Calculated properties

Within r2SCAN+rVV10 with HSE06 band edges, a cubic Co$_{2}$MnSi(110)/cubic NaCl(110) Schottky contact (remark: this method failed a lab check: a barrier's change between two metals on one substrate) is found to have an electron barrier of 2.17 eV and a hole barrier of 4.52 eV.

Within r2SCAN with hybrid band edges, 4H-SiC with an a-Tb$_{0.9}$B$_{0.1}$O$_{1.5}$ overlayer (remark: a learned potential made the glass; this method failed a lab check: barrier for electrons; 4f levels left out) is found to have an electron barrier of -0.098 eV.

Within r2SCAN+rVV10 with HSE06 band edges, a cubic TiRu(110)/columbite-type CaNb$_{2}$O$_{6}$(010) Schottky contact (remark: this method failed a lab check: a barrier's change between two metals on one substrate) is found to have an electron barrier of 0.836 eV and a hole barrier of 4.45 eV.

TaCr$_{2}$ on top of ZnO(0001) was studied in r2SCAN with HSE06 band edges (remark: this method failed its lab check), where its electron barrier equals -0.06 eV and its hole barrier equals 2.56 eV.

Within r2SCAN with HSE06 band edges, NbAl$_{3}$ on top of GaN(0001) (remark: this method failed its lab check) is found to have an electron barrier of 0.53 eV and a hole barrier of 2.62 eV.

P-62m Pd2Si(10-10) on P42/mnm SnO2(110), fit 2 was studied in r2SCAN+rVV10 with HSE06 band edges (remark: this method failed a lab check: a barrier's change between two metals on one substrate), where its electron barrier equals -0.272 eV and its hole barrier equals 3.13 eV.

a cubic MgAg(110)/tetragonal Si$_{3}$Ge(112) [diamond structure (110)] Schottky contact was studied in r2SCAN+rVV10 with HSE06 band edges (remark: this method failed a lab check: a barrier's change between two metals on one substrate), where its electron barrier equals 0.440 eV and its hole barrier equals 0.385 eV.

a face-centered cubic Ac(110)/orthorhombic ScAlN$_{2}$(110) [wurtzite (10-10)] Schottky contact was studied in r2SCAN+rVV10 with HSE06 band edges (remark: this method failed a lab check: a barrier's change between two metals on one substrate), where its electron barrier equals 1.32 eV and its hole barrier equals 2.89 eV.

Within r2SCAN+rVV10 with HSE06 band edges, a cubic LaTe(100)/B1 MgO(100) Schottky contact (remark: this method failed a lab check: a barrier's change between two metals on one substrate) is found to have an electron barrier of 2.41 eV and a hole barrier of 4.28 eV.

Fm-3m Pd(111) on P63mc CuI(0001)A, fit 3 was studied in r2SCAN+rVV10 with HSE06 band edges (remark: this method failed a lab check: a barrier's change between two metals on one substrate), where its electron barrier equals 1.64 eV and its hole barrier equals 0.949 eV.

Within r2SCAN+rVV10 with HSE06 band edges, Pm-3m NdHg(100) on I-42d CdSiAs2(101) (remark: this method failed a lab check: a barrier's change between two metals on one substrate; 4f levels left out) is found to have an electron barrier of 0.36 eV and a hole barrier of 1.09 eV.

Within r2SCAN with HSE06 band edges, Sb on top of ZnTe(001) (remark: this method failed a lab check: a barrier's change between two contacts on one III–V crystal; this method failed a lab check: a barrier's change between two nitrides or other such compounds on Si or Ge) is found to have an electron barrier of 1.56 eV and a hole barrier of 0.40 eV.

Within r2SCAN+rVV10 with HSE06 band edges, a trigonal Sb$_{2}$Te(0001)/trigonal SnS$_{2}$(0001) Schottky contact (remark: this method failed a lab check: a barrier's change between two metals on one substrate) is found to have an electron barrier of 0.25 eV and a hole barrier of 2.04 eV.

monolayer WSe$_{2}$ with an a-Zr$_{0.8}$La$_{0.2}$O$_{1.9}$ overlayer was studied in r2SCAN with hybrid band edges (remark: a learned potential made the glass; this method failed its lab check), where its electron barrier equals 1.833 eV and its hole barrier equals 2.112 eV.

Within r2SCAN with HSE06 band edges, Nb$_{3}$Os on top of SiGe(110) (remark: this method failed its lab check) is found to have an electron barrier of 0.60 eV and a hole barrier of 0.44 eV.

a hexagonal MgB$_{2}$(10-10)/monoclinic MgV$_{2}$O$_{6}$(001) Schottky contact was studied in r2SCAN+rVV10 with HSE06 band edges (remark: this method failed a lab check: a barrier's change between two metals on one substrate), where its electron barrier equals 0.52 eV and its hole barrier equals 3.46 eV.